First-principles data

[DFT (r2SCAN)] ordered W0.75Mo0.25Cr [P4/mmm, No. 123]: bulk modulus B = 278 GPa
[DFT (r2SCAN)] cubic pyrochlore scandium digermanate: elastic shear modulus = 137 GPa, modulus of elasticity in tension = 344 GPa
[r2SCAN+rVV10] Rb3 Se6 Sm1 Y2 [C2/m, No. 12] (remark: 4f levels left out): E above hull = 1 meV atom⁻¹, density = 4.79 g/cc
[DFT (PBEsol)] K1 Rh1 Te2 [P-3m1, No. 164]: lowest zone-center optical phonon frequency (negative if imaginary) = 89.13 cm-1
[DFT (r2SCAN)] Bi1 Ca1 O6 Ru1 (2-1-12) surface [P-31c, No. 163], O termination above half a layer of CaO2 and O: surface energy σ = 0.67 J/m²
[DFT (r2SCAN)] Mg1 Ni1 Rh6 [C2/m, No. 12] (remark: doubtful: it includes the strain energy of another functional's geometry): formation enthalpy = -0.10 eV atom⁻¹
[DFT (r2SCAN)] O4 Sr1 Tl1 V1 [P2_12_12_1, No. 19]: Frohlich constant for electrons = 5.57, hole Fröhlich parameter α_h = 4.79, polaron binding energy E_p (holes) = 196 meV, mean energy of the longitudinal polar phonons = 38 meV
[DFT (r2SCAN)] Mo1 Pt1 [Amm2, No. 38]: total DOS at the Fermi energy calculated with SOC = 0.69 per eV per atom